{"formula": "tetragonal chromium thiochloride", "sg": "No. 88", "xc": "r2SCAN+rVV10 fit to orders, Monte Carlo", "Curie temperature TC by total-energy mapping [K]": 104}